DFT results

Task: estimate the rVV10 result for YPdAl5 (P4/mmm) (-0.5% uniaxial strain along [100]).
Answer: cell volume per atom 18.6 Å3/atom

Q: What does DFT (r2SCAN) give for Pd14AuAl (Amm2)?
A: The cell volume per atom is 15.0 Å3/atom.

Task: estimate the DFT (r2SCAN) result for CaPdTe (P63mc).
Answer: cell volume per atom 24.1 Å3/atom

Task: estimate the DFT (r2SCAN) result for Pb2Bi (P-3m1).
Answer: cell volume per atom 31.3 Å3/atom

Q: What does MS0 give for K4Br3Cl (Imm2)?
A: The cell volume per atom is 43.6 Å3/atom.

Task: estimate the DFT (r2SCAN) result for a randomly mixed alloy of Sr0.5Y0.5PtSn (Pnma).
Answer: cell volume per atom 23.1 Å3/atom

Q: What does DFT (PBEsol) give for InBiO4 (P2/c) (+1.5% biaxial strain in the (001) plane)?
A: The cell volume per atom is 13.3 Å3/atom.

Task: estimate the DFT (r2SCAN) result for Er2MgIr3 (P4/mmm).
Answer: cell volume per atom 17.7 Å3/atom